First-principles data

NiPt (No. 187) by PBE -> cell volume V 27.27 Å³, number of atoms in the cell 2, volume per atom 13.64 Å³
V$_4$Mo$_3$ (No. 166) by PBEsol -> unit cell volume (hexagonal axes) 291.2 Å³, number of atoms in the cell 21